DFT results

MnPd2Sn [Fm-3m] was studied in OFR2, where its magnetic moment equals 4.2 μB/formula unit.
LiBC [P63/mmc] was studied in r2SCAN, where its magnetic moment equals 0.00 μB/formula unit.
Within r2SCAN, Au2SbSn [Pmmn] is found to have a magnetic moment of 0.00 μB/formula unit.
Co2Cs3Fe3O10 [P2_12_12] was studied in r2SCAN+U, where its magnetic moment equals 0.00 μB/formula unit.
Within r2SCAN+U, Ba3MoO15Ta4 [P4/mbm] is found to have a magnetic moment of 0.00 μB/formula unit.
EuGa3Os [Pm-3m] was studied in PBE+U (remark: another spin order may be lower), where its magnetic moment equals 2.29 μB/formula unit.
Within r2SCAN, Co2Ni4B [P21/c] (remark: the magnetic order is undecided) is found to have a magnetic moment of 4.54 μB/formula unit.
Ag2GaTe3 [Imm2] was studied in r2SCAN+rVV10, where its magnetic moment equals 0.00 μB/formula unit.
Na3Pa2TiSe6 [C2/m] was studied in r2SCAN, where its magnetic moment equals 0.00 μB/formula unit.
Within r2SCAN, MgB3N3Se [P-3] is found to have a magnetic moment of 0.00 μB/formula unit.
Within PBEsol+SOC, Ga2Np [P6/mmm] (remark: other calculations of this phase find no net moment) is found to have a magnetic moment of 3.15 μB/formula unit.
Within PBEsol, Co6Ir3Rh [P3m1] (remark: another spin order may be lower) is found to have a magnetic moment of 10.08 μB/formula unit.